{"formula": "Mg2ZnTe3", "sg": "Cc", "xc": "r²SCAN and r²SCAN+rVV10", "remark": "signs depend on the cell's orientation", "linear electro-optic coefficient r33 [pm/V]": 2.69, "linear electro-optic coefficient r62 [pm/V]": 1.83, "linear electro-optic coefficient r11 [pm/V]": -1.82, "linear electro-optic coefficient r21 [pm/V]": 1.79, "linear electro-optic coefficient r42 [pm/V]": -1.33, "linear electro-optic coefficient r23 [pm/V]": -1.32}
{"formula": "AuInTe2", "sg": "I-42m", "xc": "r²SCAN and r²SCAN+rVV10", "remark": "signs depend on the cell's orientation", "linear electro-optic coefficient r41 [pm/V]": 4.26, "linear electro-optic coefficient r63 [pm/V]": 3.12}
{"formula": "layered perovskite Sr2Nb2O7", "sg": "Cmc2_1", "xc": "DFT (r2SCAN)", "remark": "signs depend on the cell's orientation", "linear electro-optic coefficient r33 [pm/V]": -21.7, "linear electro-optic coefficient r51 [pm/V]": -16.1, "linear electro-optic coefficient r13 [pm/V]": -9.02, "linear electro-optic coefficient r23 [pm/V]": -7.34, "linear electro-optic coefficient r42 [pm/V]": -2.62}
{"formula": "Cd5(BO3)3Cl", "sg": "Cm", "xc": "DFT (r2SCAN)", "remark": "signs depend on the cell's orientation", "linear electro-optic coefficient r13 [pm/V]": 2.53, "linear electro-optic coefficient r11 [pm/V]": 2.32, "linear electro-optic coefficient r62 [pm/V]": 1.96, "linear electro-optic coefficient r33 [pm/V]": 1.09, "linear electro-optic coefficient r31 [pm/V]": 0.99, "linear electro-optic coefficient r23 [pm/V]": 0.77}
{"formula": "LiC3O3N3H3Cl", "sg": "R3m", "xc": "r²SCAN and r²SCAN+rVV10", "remark": "signs depend on the cell's orientation", "linear electro-optic coefficient r33 [pm/V]": 0.48, "linear electro-optic coefficient r51 [pm/V]": -0.45, "linear electro-optic coefficient r22 [pm/V]": 0.24, "linear electro-optic coefficient r13 [pm/V]": 0.10}
{"formula": "AgHgPS4", "sg": "Pc", "xc": "DFT (r2SCAN)", "remark": "signs depend on the cell's orientation", "linear electro-optic coefficient r11 [pm/V]": -6.93, "linear electro-optic coefficient r23 [pm/V]": -5.04, "linear electro-optic coefficient r31 [pm/V]": 4.84, "linear electro-optic coefficient r42 [pm/V]": -4.77, "linear electro-optic coefficient r13 [pm/V]": 3.50, "linear electro-optic coefficient r53 [pm/V]": 3.47}
{"formula": "ordered Mg0.25Hg0.5Cd0.25Te", "sg": "I-42m", "xc": "r²SCAN and r²SCAN+rVV10", "remark": "signs depend on the cell's orientation", "linear electro-optic coefficient r41 [pm/V]": -12.7, "linear electro-optic coefficient r63 [pm/V]": -8.81}
{"formula": "ZnIn2TeS3", "sg": "P1", "xc": "r²SCAN and r²SCAN+rVV10", "remark": "signs depend on the cell's orientation", "linear electro-optic coefficient r62 [pm/V]": -1.25, "linear electro-optic coefficient r21 [pm/V]": -1.11, "linear electro-optic coefficient r32 [pm/V]": -1.02, "linear electro-optic coefficient r61 [pm/V]": -0.65, "linear electro-optic coefficient r23 [pm/V]": -0.50, "linear electro-optic coefficient r13 [pm/V]": -0.44}
{"formula": "In2TeO6", "sg": "P321", "xc": "DFT (r2SCAN)", "remark": "signs depend on the cell's orientation", "linear electro-optic coefficient r41 [pm/V]": -0.45, "linear electro-optic coefficient r11 [pm/V]": 0.14}